Calculated properties

DFT-r2SCAN gives LiBO2 [Pna21, orthorhombic] a volume of the conventional unit cell (16 atoms) of 114.7 Å³. AM05 gives rock-salt CdTe [Fm-3m] a unit cell volume of 218.6 Å³, a number of formula units Z of 4 and a volume per atom of 27.33 Å³. DFT-r2SCAN predicts that ScAu2BO4 [I-4, tetragonal] has a unit-cell volume of 196.2 Å³ and a number of atoms in the cell of 16. DFT-PBEsol predicts that Al2Ag5Ca2 [P4/mmm, tetragonal] has a unit-cell volume of 182.0 Å³ and a number of atoms in the cell of 9.